BaRh<sub>2</sub>Zn<sub>2</sub>B (space group P4/mmm) was studied in DFT-r2SCAN, where its volume of the unit cell (Z = 1) equals 107.0 Å³.
LuAsSb (space group P4/nmm) was studied in DFT-r2SCAN, where its volume of the unit cell (Z = 2) equals 144.9 Å³.
Mn<sub>2</sub>FeIrAs<sub>2</sub> (space group P-4m2) was studied in DFT-r2SCAN, where its volume of the unit cell (6 atoms) equals 92.10 Å³ and its volume per atom equals 15.35 Å³.
Within SCAN, MnGe (space group Pm-3m) is found to have a volume of the unit cell of 31.08 Å³, a number of formula units Z of 1 and a volume per atom of 15.54 Å³.